r2SCAN gives ordered PbCdSeTe0.5S0.5 (Pc, #7) (2/2 superlattice) a mean nearest-neighbour (NN) distance of tellurium for a coordination number of 6 of 3.130 Å and a mean nearest-neighbour (NN) distance of sulfur for a coordination number of 6 of 2.915 Å.